r2SCAN gives FeMoSi$_2$ [P2$_1$] (remark: other calculations of this phase find no net moment) a total spin moment per formula unit of 1.80 μB. r²SCAN+rVV10 predicts that Na$_2$BiSnCl$_8$ [P2/m] has a total spin moment per formula unit of 0.00 μB.